{"formula": "B2 PdLu", "case": "element: H", "xc": "r²SCAN", "mean binding energy of the H that fills it [eV]": 0.21}